DFT results

## Zn₄Pd₃Co (space group #123)
r2SCAN results
net magnetic moment: 0.00 μB/formula unit

## OsAsTe (space group P21/c)
r2SCAN results
net magnetic moment: 0.00 μB/formula unit

## RuCrO₅ (space group #62)
r2SCAN+rVV10 results
net magnetic moment: 0.00 μB/formula unit

## CrRb₃F₇ (space group #127)
r2SCAN+U results
net magnetic moment: 0.00 μB/formula unit

## SrCd3O4 (space group Cmmm)
r2SCAN results
net magnetic moment: 0.00 μB/formula unit

## CdHo₂Sb₄ (space group #115)
r2SCAN+rVV10 results
remark: 4f moments left out
net magnetic moment: 0.00 μB/formula unit

## VNbO4 (space group I-4m2)
PBEsol results
remark: another spin order may be lower
net magnetic moment: 1.83 μB/formula unit

## SrFeSn2Ge (space group I4mm)
r2SCAN results
remark: another spin order may be lower
net magnetic moment: 1.80 μB/formula unit

## In2P2O7 (space group P21/c)
r2SCAN+rVV10 results
net magnetic moment: 0.00 μB/formula unit

## BaCa3Te4 (space group P63/mmc)
r2SCAN+rVV10 results
net magnetic moment: 0.00 μB/formula unit

## UCuSb2 (space group P4/nmm)
PBEsol results
remark: another spin order may be lower
net magnetic moment: 2.33 μB/formula unit

## SnCo₂BaN₂ (space group #47)
r2SCAN results
net magnetic moment: 0.00 μB/formula unit

## NbMoH4 (space group P4/mmm)
r2SCAN results
net magnetic moment: 0.00 μB/formula unit

## MnNiSn (space group F-43m)
r2SCAN+rVV10 results
net magnetic moment: 3.68 μB/formula unit

## Ti₉Li₈C₇₉ (space group #65)
r2SCAN results
net magnetic moment: 0.00 μB/formula unit

## PbHf2Ge9O24 (space group P-31m)
r2SCAN results
net magnetic moment: 0.00 μB/formula unit